DFT results

Task: estimate the PET-OMat-S (machine-learned potential) result for NaCl-type zirconium monosulfide.
Answer: unit cell volume (8 atoms) 142.8 Å³

Q: What does SevenNet-0 (machine-learned potential) give for La2CuN3 (space group Immm)?
A: The unit cell volume is 180.9 Å³, the number of atoms in the cell is 12 and the volume per atom is 15.07 Å³.